First-principles data

r²SCAN+U+rVV10 predicts that Cu5RuBr12 (space group C2/m) has a mean atomic volume of 24.2 A^3/atom.